DFT results

LDA predicts that Ba2Ca2HgMn3O8 in P4/mmm, tetragonal (remark: another spin order may be lower) has a magnetic moment per formula unit of 9.65 μB.
r²SCAN+rVV10 predicts that BiGeO7Ru in P1, triclinic has a net magnetic moment of 0.01 μB/formula unit.
r2SCAN predicts that La2PoI4 in C2/m has a net moment of 0.00 μB per formula unit.
r²SCAN+rVV10 predicts that Cl4SrTl2 in Amm2, orthorhombic has a total spin moment per formula unit of 0.00 μB.
r2SCAN gives sodium sulphate-V a net magnetic moment per formula unit of 0.00 μB.
r2SCAN gives barium ozonide in P41212, tetragonal a total magnetic moment of 0.00 μB per formula unit.
r²SCAN+U+rVV10 gives Cr3MoO6 in R3, rhombohedral a total magnetic moment of 0.00 μB per formula unit.
r2SCAN predicts that thiospinel Cr4CuFeS8 has a total magnetic moment of 7.0 μB per formula unit.
PBEsol predicts that Al4Co5Fe in P4/mmm, tetragonal has a magnetic moment of 5.13 μB/formula unit.
vdW-DF-cx gives zirconium triselenide in P21/m, monoclinic a total spin moment of 0.00 μB/formula unit.
PBE gives CGeSnV in P-4m2, tetragonal (remark: another spin order may be lower) a magnetic moment of 1.01 μB/formula unit.
r²SCAN+rVV10 predicts that tantalum digermanide in P6222, hexagonal has a net moment per formula unit of 0.00 μB.
LDA gives Rb4RuO4 in C2/m (remark: other calculations of this phase find no net moment) a magnetic moment per formula unit of 2.00 μB.
rev-vdW-DF2 predicts that Bi3TeY4 in I4/mmm, tetragonal has a net magnetic moment of 0.00 μB/formula unit.
r2SCAN gives FeS2Zn in P-4m2, tetragonal a total spin moment per formula unit of 0.00 μB.
r2SCAN gives BaNb2WO6 in P-62m a total magnetic moment of 0.00 μB per formula unit.
r²SCAN+SOC predicts that CrPt2In in P4/mmm has a net moment of 0.00 μB per formula unit.
r2SCAN predicts that AgClCs2F8 in Immm, orthorhombic has a net moment of 0.00 μB/formula unit.
r²SCAN+rVV10 gives TiGe in Pnma a net moment of 0.00 μB per formula unit.
r²SCAN+rVV10 predicts that W2Te3 in P4/nmm has a magnetic moment of 0.00 μB per formula unit.
r2SCAN gives BaO6Ru2Sr in P4/mmm, tetragonal a total spin moment of 4.21 μB/formula unit.
PBEsol gives Mn4Al3Si in P4/mmm (remark: another spin order may be lower) a total magnetic moment of 6.04 μB/formula unit.
r2SCAN predicts that Ge3LaMo in P63/mmc, hexagonal has a total spin moment of 0.00 μB/formula unit.
r²SCAN+rVV10 predicts that Ho2Te5 in Cmcm, orthorhombic (remark: 4f moments left out) has a magnetic moment of 0.00 μB per formula unit.